Simulation summary

- SbP5 (Cm): r2SCAN+rVV10 and r2SCAN (remark: signs depend on the cell's orientation) piezoelectric coefficient e31 0.07 C m⁻², piezoelectric coefficient e32 -0.02 C m⁻², piezoelectric coefficient e33 -0.17 C m⁻², piezoelectric coefficient e35 0.05 C m⁻²
- orthorhombic Ga2Se3: r2SCAN+rVV10 and r2SCAN (remark: signs depend on the cell's orientation) piezoelectric coefficient e15 0.21 C m⁻², piezoelectric coefficient e24 0.22 C m⁻², piezoelectric coefficient e31 0.12 C m⁻², piezoelectric coefficient e32 0.10 C m⁻², piezoelectric coefficient e33 0.03 C m⁻²
- CrO6ScV2 (P1, no. 1): r2SCAN+U and HSE06 (remark: signs depend on the cell's orientation) piezoelectric coefficient e11 -0.48 C m⁻², piezoelectric coefficient e12 0.41 C m⁻², piezoelectric coefficient e13 0.11 C m⁻², piezoelectric coefficient e14 0.39 C m⁻², piezoelectric coefficient e15 0.37 C m⁻², piezoelectric coefficient e16 0.29 C m⁻²
- MgTe2Zn (I-42d, no. 122): r2SCAN+rVV10 and r2SCAN (remark: signs depend on the cell's orientation) piezoelectric coefficient e14 0.05 C m⁻², piezoelectric coefficient e36 0.06 C m⁻²
- MgAgAs-type ErNiSb: r2SCAN meta-GGA (remark: signs depend on the cell's orientation) piezoelectric coefficient e14 0.33 C m⁻²
- Rb2Se2 (P-62m): r2SCAN+rVV10 and r2SCAN (remark: signs depend on the cell's orientation) piezoelectric coefficient e11 -0.03 C m⁻²
- BaFe2S3 (Pm, no. 6): r2SCAN and PBEsol+U (remark: signs depend on the cell's orientation) piezoelectric coefficient e31 0.06 C m⁻², piezoelectric coefficient e32 -0.01 C m⁻², piezoelectric coefficient e33 -0.04 C m⁻², piezoelectric coefficient e35 0.04 C m⁻²
- O4S3Sc4 (Amm2, no. 38): r2SCAN meta-GGA (remark: signs depend on the cell's orientation) piezoelectric coefficient e15 -0.45 C m⁻², piezoelectric coefficient e24 -1.73 C m⁻², piezoelectric coefficient e31 -0.36 C m⁻², piezoelectric coefficient e32 -0.13 C m⁻², piezoelectric coefficient e33 -0.05 C m⁻²
- NiMn2SnO6 (P1): r2SCAN+U and HSE06 (remark: signs depend on the cell's orientation) piezoelectric coefficient e11 -0.03 C m⁻², piezoelectric coefficient e12 -0.13 C m⁻², piezoelectric coefficient e13 0.02 C m⁻², piezoelectric coefficient e14 0.17 C m⁻², piezoelectric coefficient e15 -0.01 C m⁻², piezoelectric coefficient e16 -0.15 C m⁻²
- MgCd2Se2S (Cmc21): r2SCAN+rVV10 and r2SCAN (remark: signs depend on the cell's orientation) piezoelectric coefficient e15 -0.18 C m⁻², piezoelectric coefficient e24 -0.19 C m⁻², piezoelectric coefficient e31 -0.20 C m⁻², piezoelectric coefficient e32 -0.19 C m⁻², piezoelectric coefficient e33 0.41 C m⁻²
- FeGe4P4 (P1, no. 1): r2SCAN meta-GGA (remark: signs depend on the cell's orientation) piezoelectric coefficient e21 0.02 C m⁻², piezoelectric coefficient e22 0.21 C m⁻², piezoelectric coefficient e23 0.08 C m⁻², piezoelectric coefficient e24 0.02 C m⁻², piezoelectric coefficient e25 0.05 C m⁻², piezoelectric coefficient e26 0.07 C m⁻²
- AlAsGa2Te3 (Cm, no. 8): r2SCAN+rVV10 and r2SCAN (remark: signs depend on the cell's orientation) piezoelectric coefficient e11 -0.14 C m⁻², piezoelectric coefficient e12 -0.13 C m⁻², piezoelectric coefficient e13 0.02 C m⁻², piezoelectric coefficient e15 -0.15 C m⁻², piezoelectric coefficient e24 -0.06 C m⁻², piezoelectric coefficient e26 -0.04 C m⁻²
- Ba4GeP4 (P-43n, no. 218): r2SCAN+rVV10 and r2SCAN (remark: signs depend on the cell's orientation) piezoelectric coefficient e14 0.09 C m⁻²
- wurtzite AlP (P6_3mc, no. 186): r2SCAN meta-GGA (remark: signs depend on the cell's orientation) piezoelectric coefficient e15 -0.06 C m⁻², piezoelectric coefficient e31 -0.07 C m⁻², piezoelectric coefficient e33 0.10 C m⁻²
- BeS5Zn4 (I-4m2, no. 119): r2SCAN meta-GGA (remark: signs depend on the cell's orientation) piezoelectric coefficient e15 -0.06 C m⁻², piezoelectric coefficient e31 -0.09 C m⁻²
- AlHf2Pt2Sb (I-42d, no. 122): r2SCAN meta-GGA (remark: signs depend on the cell's orientation) piezoelectric coefficient e14 -0.23 C m⁻², piezoelectric coefficient e36 -0.18 C m⁻²
- Al2MnS2Se2 (C2, no. 5): r2SCAN and HSE06 (remark: signs depend on the cell's orientation) piezoelectric coefficient e14 -0.01 C m⁻², piezoelectric coefficient e16 -0.12 C m⁻², piezoelectric coefficient e21 -0.23 C m⁻², piezoelectric coefficient e22 0.03 C m⁻², piezoelectric coefficient e23 0.15 C m⁻², piezoelectric coefficient e25 -0.04 C m⁻²
- ordered inverse spinel Mg2MnO4: r2SCAN+U and HSE06 (remark: signs depend on the cell's orientation) piezoelectric coefficient e14 -0.03 C m⁻²
- MnGaAlSe4 (I-4): r2SCAN+rVV10 and HSE06 (remark: signs depend on the cell's orientation) piezoelectric coefficient e14 0.08 C m⁻², piezoelectric coefficient e15 -0.01 C m⁻², piezoelectric coefficient e31 -0.03 C m⁻², piezoelectric coefficient e36 0.15 C m⁻²
- NbOI3 (C2): r2SCAN+rVV10 and r2SCAN (remark: signs depend on the cell's orientation) piezoelectric coefficient e34 -0.03 C m⁻², piezoelectric coefficient e36 0.00 C m⁻²